Computed values

According to r2SCAN, Li6Zr2O7 (C2/c) has a unit cell volume of 625.2 Å³, a number of formula units Z of 4 and a volume per atom of 10.42 Å³.

At the MACE-MPA-0+D3(BJ) (machine-learned potential) level, TlCu3O2 (#3) shows a unit cell volume (Z = 2) of 189.1 Å³.

At the PET-OMat-S (machine-learned potential) level, AgNiSn (#139) shows a unit cell volume (12 atoms) of 206.9 Å³ and a volume per atom of 17.25 Å³.

According to PET-MAD-S 1.6 (machine-learned potential), Al3GaN3P (#1) has a unit cell volume (Z = 2) of 202.2 Å³.

According to r2SCAN, NiInO3 (#146) has a unit cell volume (hexagonal axes, 30 atoms) of 315.9 Å³ and a volume per atom of 10.53 Å³.

According to r2SCAN, Ba2PbSiSe6 (#5) has a unit cell volume of 633.8 Å³ and a number of formula units Z of 2.

At the LDA level, ZrAl2B6 (R-3m) shows a unit cell volume (hexagonal axes, 27 atoms) of 242.7 Å³.

At the r2SCAN level, MoPd12 (#204) shows a unit cell volume (Z = 2) of 402.7 Å³.